DFT results

Cd3PbSe4 (Pm-3m) by HSE06 (remark: doubtful: the cell and its end members may not have kept one structure) -> energy of mixing ΔE_mix (reference states: PbSe and CdSe, both in space group Fm-3m) 47.72 meV per atom